First-principles data

According to r2SCAN+rVV10, Pnma YAlO3(110) on P63/mmc Co(10-11) (remark: this method missed its lab check) has a film electronic permittivity (out-of-plane) of 3.87.

According to r2SCAN+rVV10, Fm-3m MgO(100)/Fm-3m HfN(100) (remark: this method missed its lab check) has a film electronic permittivity (out-of-plane) of 3.02.

According to r2SCAN+rVV10, P-3m1 Mg(OH)₂(0001)/P6₃/mmc Co(0001) (remark: this method missed its lab check) has a film electronic permittivity (out-of-plane) of 2.56.

According to r2SCAN+rVV10, Pnma YF3(111) on Im-3m Nb(110) (remark: this method missed its lab check) has a film electronic permittivity (out-of-plane) of 2.57.

According to r2SCAN+rVV10, C2/m Al2O3(100) on Pm-3m RuAl(110) (remark: this method missed its lab check) has a film electronic permittivity (out-of-plane) of 3.02.